compound & space group & lab value & functional & result \\
\hline
AlB2-type titanium diboride (TiB2) & - & linear thermal expansion coefficient 8 10⁻⁶/K, heat capacity 43.8 J/(mol K) (hexagonal, ceramic, 300 K), standard entropy 28.49 J/(mol K) (AlB2 type, 298 K) & PBEsol & average linear thermal expansion coefficient at 300 K 4.673 ppm/K; mode-averaged Grüneisen parameter at T = 300 K 1.285; Cp (300 K) 43.71 J/(mol K); entropy (298.15 K) 27.210 J/(mol K) \\
Ca$_{4}$H$_{7}$F & #215 & - & r2SCAN & average linear thermal expansion coefficient at 300 K 13.46 ppm/K; mode-averaged Grüneisen parameter at T = 300 K 1.192; Cp (300 K) 166.3 J/(mol K); entropy (298.15 K) 156.6 J/(mol K) \\
α-aluminum fluoride (AlF3) & #167 & heat capacity 75.122 J/(mol K) (298.15 K), standard entropy 66.44 J/(mol K) (298 K) & PBEsol & average linear thermal expansion coefficient at 300 K 20.14 ppm/K; α$_{⊥c}$(300 K) 28.90 ppm/K; linear thermal expansion coefficient parallel to the c axis at 300 K 2.613 ppm/K; mode-averaged Grüneisen parameter at T = 300 K 0.703; Cp (300 K) 75.88 J/(mol K); entropy (298.15 K) 68.60 J/(mol K) \\
germanium dioxide (GeO$_{2}$) & #70 & GeO2 (amorphous): linear thermal expansion coefficient 7.5 10⁻⁶/K, Grüneisen parameter 0.2 (293 K); GeO2 (crII, P42/mnm): standard entropy 39.71 J/(mol K) (298.15 K); GeO2 (hexagonal, P3121): heat capacity 12.45 cal/(mol K) (298.15 K) & r2SCAN & average linear thermal expansion coefficient at 300 K 4.187 ppm/K; mode-averaged Grüneisen parameter at T = 300 K 0.913; Cp (300 K) 51.48 J/(mol K); entropy (298.15 K) 42.66 J/(mol K) \\